First-principles data

[r2SCAN with HSE06 band edges] ZnRhF5 (C2/c), Rh on Zn's site (remark: further charges may be stable): transition level above valence band (+1/0) = 1.78 eV, transition level below conduction band (+1/0) = 1.45 eV
[DD-RSH-CAM] BaCl2·H2O (Pnma, orthorhombic), point defect V_Cl, Wyckoff position 4c at (0.4, 0.25, 0.38): transition level above valence band (+1/0) = 6.62 eV, transition level below conduction band (+1/0) = 2.01 eV, transition level above valence band (0/-1) = 7.43 eV, transition level below conduction band (0/-1) = 1.19 eV
[DD-RSH-CAM] Sr6SeS5 (C2/m, monoclinic), point defect Se_i: transition level above valence band (+2/0) = 0.76 eV, transition level below conduction band (+2/0) = 3.38 eV
[HSE06] melt-quenched amorphous O66.67Hf33.33, point defect V_O, ⟨…⟩ over sites (remark: this method failed its lab check; a learned potential made the glass): transition level above valence band (+2/-1) = 4.54 eV, transition level below conduction band (+2/-1) = 1.08 eV
[DD-RSH-CAM] CsSbPo2 (P2_1/c, monoclinic), point defect Sr_Cs: transition level above valence band (+1/0) = 0.84 eV, transition level below conduction band (+1/0) = 0.00 eV
[HSE06] melt-quenched amorphous O66.67Ge33.33, point defect S_O, ⟨…⟩ over sites (remark: this method failed its lab check; a learned potential made the glass; often metastable): transition level above valence band (0/-1) = 5.90 eV, transition level below conduction band (0/-1) = -0.67 eV
[DD-RSH-CAM] Ruddlesden–Popper Sr3Ti2O7, point defect Ti_Sr, 4e (0, 0, 0.18) (remark: further charges may be stable): transition level above valence band (+2/+1) = 3.66 eV
[DD-RSH-CAM] YZnAsO (P4/nmm), O vacancy (remark: further charges may be stable): transition level above valence band (+2/+1) = 0.41 eV, transition level below conduction band (+2/+1) = 1.45 eV, transition level above valence band (+1/0) = 1.17 eV, transition level below conduction band (+1/0) = 0.69 eV
[HSE06] ordered InAs0.25P0.75 (P-43m, cubic), point defect Si_P: transition level above valence band (0/-1) = 0.12 eV, transition level below conduction band (0/-1) = 1.02 eV
[r²SCAN] 4H-SiC, Sc_Si–Si_C center (remark: Sc_Si–Si_C(+4) may not be converged): transition level above valence band (+4/+3) = -0.15 eV
[r2SCAN with HSE06 band edges] yttrium copper tungsten oxide (YCuW2O8) (P-1, triclinic), point defect H_i: transition level above valence band (+1/0) = 1.54 eV, transition level below conduction band (+1/0) = 0.82 eV, transition level above valence band (0/-1) = 1.70 eV, transition level below conduction band (0/-1) = 0.66 eV
[HSE06] Sc2CF2 (P-3m1, trigonal), point defect C_i: transition level above valence band (+1/0) = 1.13 eV, transition level below conduction band (+1/0) = 0.72 eV, transition level above valence band (0/-1) = 1.48 eV, transition level below conduction band (0/-1) = 0.37 eV, transition level above valence band (-1/-2) = 1.64 eV, transition level below conduction band (-1/-2) = 0.22 eV
[HSE06] ordered PbZr0.5Ti0.5O3 (R3m, rhombohedral), point defect Cu_Ti: transition level above valence band (+1/-1) = 0.29 eV, transition level below conduction band (+1/-1) = 3.61 eV, transition level above valence band (-1/-2) = 0.82 eV, transition level below conduction band (-1/-2) = 3.08 eV, transition level above valence band (-2/-3) = 2.59 eV, transition level below conduction band (-2/-3) = 1.31 eV
[PBE0] θ-Al2O3, N_O–V_Al center (remark: N_O–v_Al(-3) may not be converged; N_O–v_Al can rearrange into a lower defect): transition level above valence band (-2/-3) = 3.87 eV
[HSE06] beta-B2O3 (Cmc21), N on O's site, site 8b at 0.21 0.13 0.35 (remark: further charges may be stable): transition level above valence band (0/-1) = 3.11 eV, transition level below conduction band (0/-1) = 7.53 eV
[r2SCAN+rVV10 with HSE06 band edges] yttrium scandium indium selenide (YSc2In3Se6) (C2/m, monoclinic), point defect Zr_Y: transition level above valence band (+1/0) = 0.26 eV, transition level below conduction band (+1/0) = 0.47 eV, transition level above valence band (0/-1) = 0.49 eV, transition level below conduction band (0/-1) = 0.24 eV